First-principles data

| formula | symmetry | functional | result |
|---|---|---|---|
| monoclinic Cd₂Sn₂As₃P | C2, monoclinic | r2SCAN+rVV10 | volume of the conventional unit cell (16 atoms) 435.7 Å³; volume per atom 27.23 Å³ |
| cubic NbGa₃C₆ | Pm3̄m, cubic | r²SCAN | volume of the conventional unit cell (Z = 1) 177.9 Å³ |
| orthorhombic AuSbF₄ | Cmmm, orthorhombic | r2SCAN+D3(BJ) | volume of the conventional unit cell (Z = 2) 214.2 Å³ |
| B1 HfC | - | r²SCAN | volume of the conventional unit cell (8 atoms) 99.93 Å³; volume per atom 12.49 Å³ |
| ZnCdGeSiO6 | R3 | PBE | volume of the conventional unit cell (hexagonal axes) 320.5 Å³; number of atoms in the cell 30 |
| cubic Nb | Fd3̄m, cubic | revTPSS | volume of the conventional unit cell (24 atoms) 442.3 Å³; volume per atom 18.43 Å³ |
| trigonal TiNbNi₂Zn₂ | P3̄m1, trigonal | r2SCAN+rVV10 | volume of the conventional unit cell (Z = 1) 79.35 Å³ |
| orthorhombic YCr | Pbcm, orthorhombic | r²SCAN | volume of the conventional unit cell (Z = 32) 1511 Å³ |
| In4Al2B2Sb3As5 | Amm2 | LDA | volume of the conventional unit cell (Z = 2) 766.2 Å³ |
| orthorhombic VNiRuRh | Pmmm, orthorhombic | r²SCAN | volume of the conventional unit cell 50.36 Å³; number of formula units Z 1 |
| rhombohedral La₆BiAsO₁₂ | R3̄, rhombohedral | r2SCAN+D3(BJ)-ATM | volume of the conventional unit cell (hexagonal axes, Z = 3) 1033 Å³ |
| AgP3O8 | C2/m | r²SCAN | volume of the conventional unit cell (Z = 2) 284.9 Å³ |
| TiFeO3 | Amm2 | PBEsol | volume of the conventional unit cell (Z = 2) 113.8 Å³ |
| monoclinic C₁₈H₁₀Br₂O₂S₂ | P2₁/c, monoclinic | r2SCAN+D3(BJ)-ATM | volume of the conventional unit cell (68 atoms) 799.4 Å³ |
| V2PdCu | P4/mmm | r2SCAN+SOC | volume of the conventional unit cell 52.63 Å³; number of formula units Z 1 |
| tetragonal MgBeSi₂As₄ | I4̄, tetragonal | r²SCAN | volume of the conventional unit cell (Z = 2) 338.4 Å³ |